DFT results

Electrons in Cu2ZnGeSe2S2 [Pmn21] was studied in r2SCAN + spin-orbit coupling (remark: The undoped crystal's own electrons and holes change the coefficient by 10 μV/K or more up to 10¹⁸ per cm³ at 900 K, and the second set's often at heavier doping and lower temperature too. Those values hang on the gap, and on giving electrons and holes the same relaxation time. r2SCAN usually makes a gap too narrow. HSE06 gives these bands a gap of 1.45 eV), where its Seebeck coefficient at room temperature and a carrier concentration of 1e+18 cm⁻³ equals -243 μV K⁻¹, its Seebeck coefficient at room temperature and a carrier concentration of 1e+19 cm⁻³ equals -91 μV K⁻¹ and its Seebeck coefficient at room temperature and a carrier concentration of 1e+20 cm⁻³ equals -61 μV K⁻¹.
Holes in SrO2 (strontium peroxide) [Pnma] was studied in r2SCAN + spin-orbit coupling, where its Seebeck coefficient at room temperature and a carrier concentration of 1e+18 cm⁻³ equals 681 μV K⁻¹, its Seebeck coefficient at room temperature and a carrier concentration of 1e+19 cm⁻³ equals 484 μV K⁻¹, its Seebeck coefficient at room temperature and a carrier concentration of 1e+20 cm⁻³ equals 295 μV K⁻¹ and its Seebeck coefficient at room temperature and a carrier concentration of 1e+21 cm⁻³ equals 146 μV K⁻¹.
Holes in hexagonal dysprosium trihydride was studied in HSE06, where its Seebeck coefficient at room temperature and a carrier concentration of 1e+18 cm⁻³ equals 346 μV K⁻¹, its Seebeck coefficient at room temperature and a carrier concentration of 1e+19 cm⁻³ equals 167 μV K⁻¹ and its Seebeck coefficient at room temperature and a carrier concentration of 1e+20 cm⁻³ equals 46 μV K⁻¹.
Electrons in Sr2InF7 [P21/c] was studied in HSE06 + spin-orbit coupling, where its Seebeck coefficient at room temperature and a carrier concentration of 1e+18 cm⁻³ equals -424 μV K⁻¹, its Seebeck coefficient at room temperature and a carrier concentration of 1e+19 cm⁻³ equals -229 μV K⁻¹ and its Seebeck coefficient at room temperature and a carrier concentration of 1e+20 cm⁻³ equals -75 μV K⁻¹.
Within r2SCAN + spin-orbit coupling, electrons in Cu2MgSiSe4 [I-42m] is found to have a Seebeck coefficient at room temperature and a carrier concentration of 1e+18 cm⁻³ of -266 μV K⁻¹, a Seebeck coefficient at room temperature and a carrier concentration of 1e+19 cm⁻³ of -102 μV K⁻¹ and a Seebeck coefficient at room temperature and a carrier concentration of 1e+20 cm⁻³ of -29 μV K⁻¹.
Holes in CaAlSiO4F [C2/c] was studied in r2SCAN + spin-orbit coupling, where its Seebeck coefficient at room temperature and a carrier concentration of 1e+18 cm⁻³ equals 668 μV K⁻¹, its Seebeck coefficient at room temperature and a carrier concentration of 1e+19 cm⁻³ equals 470 μV K⁻¹, its Seebeck coefficient at room temperature and a carrier concentration of 1e+20 cm⁻³ equals 278 μV K⁻¹ and its Seebeck coefficient at room temperature and a carrier concentration of 1e+21 cm⁻³ equals 125 μV K⁻¹.
Within r2SCAN + spin-orbit coupling, holes in KNaO [P4/nmm] is found to have a Seebeck coefficient at room temperature and a carrier concentration of 1e+18 cm⁻³ of 732 μV K⁻¹, a Seebeck coefficient at room temperature and a carrier concentration of 1e+19 cm⁻³ of 534 μV K⁻¹, a Seebeck coefficient at room temperature and a carrier concentration of 1e+20 cm⁻³ of 339 μV K⁻¹ and a Seebeck coefficient at room temperature and a carrier concentration of 1e+21 cm⁻³ of 165 μV K⁻¹.
Within r2SCAN + spin-orbit coupling, electrons in C9H7NaO7 [P-1] (remark: The electrons are so heavy that they may hop rather than move in bands, which the calculation assumes) is found to have a Seebeck coefficient at room temperature and a carrier concentration of 1e+18 cm⁻³ of -724 μV K⁻¹, a Seebeck coefficient at room temperature and a carrier concentration of 1e+19 cm⁻³ of -525 μV K⁻¹, a Seebeck coefficient at room temperature and a carrier concentration of 1e+20 cm⁻³ of -326 μV K⁻¹ and a Seebeck coefficient at room temperature and a carrier concentration of 1e+21 cm⁻³ of -123 μV K⁻¹.